Simulation summary

| crystal | symmetry | functional | result |
|---|---|---|---|
| K<sub>2</sub>AgCl<sub>2</sub>F<sub>2</sub> | Cmce | r2SCAN + spin-orbit coupling | orbital magnetic moment of silver with spins along the a axis 0.062 μ_B; orbital magnetic moment of fluorine with spins along the a axis -0.004 μ_B; silver orbital moment m<sub>orb</sub> for S ∥ c 0.074 μ_B; fluorine orbital moment m<sub>orb</sub> for S ∥ c -0.003 μ_B |
| TaNbO<sub>4</sub> | P2<sub>1</sub>/c | hybrid DFT (HSE06) | volume per atom 12 Å³ per atom |